bcc Na (111) grown on tetragonal BaCu₂O₂ (100); r2SCAN+rVV10; shortest interfacial contact distance: 2.20 Å; interfacial dipole: 0.371 eV